DFT results

formula	symmetry	functional	magnetic moment [μB per formula unit]
monoclinic SrCaMnRuO6	P2_1	r²SCAN+U	1.0